1. La2CdCl8 (space group C2/m): r2SCAN+rVV10 theoretical min. direct gap 4.27 eV
2. monoclinic calcium uranium oxide (Ca3UO6) (space group P21/c, no. 14): HSE06 theoretical min. direct gap 4.19 eV, theoretical band gap including spin-orbit coupling 3.87 eV, mass per unit volume 5.35 g cm⁻³, energy above the convex hull of competing phases 37 meV atom⁻¹